Task: estimate the MEAM (force field) result for MnNi7 (Fm-3m).
Answer: unit cell volume 355.1 Å³ and number of atoms in the cell 32

Task: estimate the r²SCAN result for Pb₂Ag₅O₆ (C2/m).
Answer: unit cell volume 406.9 Å³ and number of formula units Z 2